{"formula": "CaNb2S6", "sg": "#60", "xc": "DFT-r2SCAN", "magnetic moment per formula unit [μB]": 0.00}
{"formula": "FeP4", "sg": "#15", "xc": "DFT-r2SCAN", "net magnetic moment per f.u. [μ_B]": 0.00}
{"formula": "MgPTe3", "sg": "#12", "xc": "r2SCAN+rVV10", "magnetic moment per formula unit [μB]": 0.00}
{"formula": "In4SnTeS4", "sg": "#160", "xc": "r2SCAN+rVV10", "magnetic moment [μB/formula unit]": 0.00}
{"formula": "Fe3Co10Pd", "sg": "#156", "xc": "DFT-r2SCAN", "remark": "another spin order may be lower", "magnetic moment per formula unit [μB]": 25.43}
{"formula": "Fe3Sn2Ge3", "sg": "P-1", "xc": "DFT-r2SCAN", "total moment μ_tot [μB per formula unit]": 6.95}
{"formula": "Ti3CO2", "sg": "#70", "xc": "DFT-r2SCAN", "magnetic moment [μB/formula unit]": 0.00}
{"formula": "Na2CuF4", "sg": "#14", "xc": "r2SCAN+D3(BJ)", "magnetic moment [μB/formula unit]": 1.00}
{"formula": "Hf6Rh7Ga16", "sg": "#225", "xc": "DFT-r2SCAN", "net moment per formula unit [μB]": 0.00}
{"formula": "Y2RuTe2", "sg": "#122", "xc": "r2SCAN+rVV10", "magnetic moment per formula unit [μB]": 0.00}
{"formula": "La2Os2I", "sg": "#194", "xc": "r2SCAN+rVV10", "magnetic moment [μB/formula unit]": 0.21}
{"formula": "ErOF", "sg": "#67", "xc": "DFT-PBEsol", "net magnetic moment [μB per formula unit]": 0.00}
{"formula": "L21 MnNi2Al", "xc": "DFT-PBEsol", "total spin moment [μB per formula unit]": 3.99}
{"formula": "NaMnF3", "sg": "#62", "xc": "r2SCAN+U", "total moment μ_tot [μB per formula unit]": 0.00}
{"formula": "PdCo3", "sg": "R-3m", "xc": "PW91", "magnetic moment per formula unit [μB]": 5.42}
{"formula": "Ti4Pd", "sg": "I4/mmm", "xc": "DFT-r2SCAN", "total spin moment per formula unit [μB]": 0.00}